Simulation summary

Calculations on monoclinic Cu₂TiTe₃ (C2/m) with r2SCAN+SOC (remark: The undoped crystal's own electrons and holes change the coefficient by 10 μV/K or more up to 10²⁰ per cm³ at 300 K, up to 10²⁰ at 600 K and up to 10²⁰ at 900 K, and the second set's often at heavier doping and lower temperature too. Those values hang on the overlap, and on giving electrons and holes the same relaxation time. r2SCAN can close a real gap) yield a Seebeck coefficient along the most conductive principal axis at room temperature without doping of 22 μV K⁻¹, a Seebeck coefficient along the most conductive principal axis at 900 K without doping of 11 μV K⁻¹, an undoped Seebeck coefficient along the second-best conducting direction at room temperature of 51 μV K⁻¹, an undoped Seebeck coefficient along the second-best conducting direction at 600 K of 78 μV K⁻¹ and an undoped Seebeck coefficient along the second-best conducting direction at 900 K of 75 μV K⁻¹.
With HSE06, we obtain for IrVSe4 (Cm) a computed minimum direct energy gap of 0.65 eV, a computed SOC-corrected band gap of 0.49 eV and a computed E_g^dir (with SOC) of 0.60 eV.
Calculations on a neutral gold self-interstitial in monoclinic InAu₂Bi (Pm) (periodic cell with 24 atoms) with HSE06 yield a near-Fermi-level density of states (DOS, window half-width ≈ 0.4 eV) of 0.322 states/eV per atom.
Calculations on rhombohedral Ca₃NiTiO₆ (R3̄c) with r2SCAN+U yield a nickel site moment of 1.68 μB and an oxygen site moment of 0.04 μB.
Calculations on cubic CuAt (F4̄3m) (temperature: 300) with Boltzmann equation in r2SCAN+rVV10 yield an average phonon linewidth-to-frequency ratio at room temperature from the Boltzmann transport equation with r2SCAN of 5.02 %.
With r2SCAN, we obtain for tetragonal ScNiRhSi₃ (I4/mmm) a C_abs/V of a small sphere in water (400–700 nm) of 15 μm²/μm³ and a C_abs/V of a small sphere in water (700–1350 nm) of 5.3 μm²/μm³.
Calculations on Al on Hf's site next to Ti on Hf's site in HfO2 (Pca21) with HSE06 yield a binding energy ((Al_{Hf}-Ti_{Hf})× from Al_{Hf}× + Ti_{Hf}×, positive = bound) of 0.22 eV, a binding energy ((Al_{Hf}-Ti_{Hf})′ from Al_{Hf}′ + Ti_{Hf}×, positive = bound) of 0.21 eV, a binding energy ((Al_{Hf}-Ti_{Hf})′′ from Al_{Hf}′ + Ti_{Hf}′, positive = bound) of -0.09 eV and a binding energy ((Al_{Hf}-Ti_{Hf})′′′ from Al_{Hf}′ + Ti_{Hf}′′, positive = bound) of -0.18 eV.
Calculations on 1L-GeSe contacted by Mo(100) with r2SCAN+rVV10 (remark: the sheet didn't stay whole) yield an unrelaxed separation energy per unit area of 4.76 J/m^2, a contact work function of 3.92 eV and a change in vacuum level upon adsorption of the 2D material of 0.698 eV.
With r2SCAN+U+rVV10, we obtain for monoclinic MnBr₂·4H₂O (P2₁/c) an electron DOS effective mass of 0.37 mₑ, a 300 K effective density of conduction-band states N_C of 5.8e+18 per cm³, an energy difference from the first conduction band to the next with the same spin of 0.79 eV, a hole DOS effective mass of 17 mₑ, an effective density of states at the valence band edge at room temperature of 1.8e+21 per cm³ and an energy separation to the next valence band of the same spin of 0.00 eV.
Calculations on LaY6Te8 (Fm-3m) with r2SCAN+rVV10 yield an avg. Bader vol. (La) of 23.7 Å3, an avg. Bader vol. (Y) of 17.1 Å3 and an avg. Bader vol. (Te) of 42.0 Å3.
With r2SCAN, we obtain for monoclinic LaAu₆ (C2/c) a N_5d(E_F) of La in states/(eV·La atom) of 0.75, a N_4f(E_F) of La in states/(eV·La atom) of 0.090 and a N_5d(E_F) of Au in states/(eV·Au atom) of 0.074.
Calculations on KCd2MnBr8 (P-1) with r2SCAN+U+rVV10 yield a formation energy relative to the convex hull of 107 meV atom⁻¹ and a volumetric mass density of 4.31 g/cc.
With PBEsol, we obtain for monoclinic Ca₂HfNbN₄ (P2/m) an E_f of -1.52 eV/atom.
With r2SCAN, we obtain for a neutral S vacancy in Sr2P2S6 (P21/c) (site 4e at 0.36 0.5 0.26, S-rich) a defect formation enthalpy ΔH_f of 1.47 eV.
Calculations on triclinic Nb₄Rh₅Ir (P1̄) with r2SCAN yield an imaginary dielectric function ε_2 (interband only) at 3 eV of 25 and an imaginary dielectric function ε_2 (interband only) at 5 eV of 13.
With PBEsol+DMFT, we obtain for tetragonal La₂FeAlO₆ (I4/m) (+1.5% (001) biaxial strain) (remark: not the ground state) a highest long-lived on-site d-electron moment in the paramagnetic (PM) phase of 4.682 μB and a largest instantaneous d-shell moment m_inst of 4.711 μB.
Calculations on a random alloy of VRhO3 (R-3c) with r2SCAN+U yield an average V–O nearest-neighbor distance of 2.03 angstrom and an average Rh–O nearest-neighbor distance of 2.05 angstrom.
Calculations on tetragonal Ce₂WC₂ (P4₂/mnm) with r2SCAN yield an occupied C 2p band centre relative to E_F of -3.45 eV.
With r2SCAN, we obtain for Ag2BiScSe4 (P2/m) an atomic volume of 23.5 Å^3/atom.
Calculations on HfVPt6 (P4/mmm) with r2SCAN yield an EFG asymmetry (Hf) of 0.00, an electric field gradient (EFG) V_zz at vanadium nuclei of 0.70 ×10²¹ V/m² and an EFG asymmetry (V) of 0.00.
With r2SCAN, we obtain for Nb2MoMn (Pmma) an electric field gradient (EFG) V_zz at molybdenum nuclei of -2.17 ×10²¹ V/m², an EFG asymmetry (Mo) of 0.97, an unsigned quadrupole coupling constant (QCC) of Mo of 1.15 MHz, a maximum molybdenum nuclear quadrupole resonance (NQR) frequency of 0.307 MHz, an electric field gradient (EFG) V_zz at manganese nuclei of -1.05 ×10²¹ V/m² and an EFG asymmetry (Mn) of 0.08.
Calculations on kesterite-type Ag₂ZnGeS₄ with r2SCAN+SOC yield an intrinsic thermopower at 900 K of -615 μV K⁻¹.
With r2SCAN, we obtain for orthorhombic Sc₅TiPt₆ (Immm) an E_f of -1.22 eV/atom.
Calculations on Sr6Bi2Mg2Te5 (R-3m) with r2SCAN+rVV10 yield a magnetic moment of 0.00 μB per atom.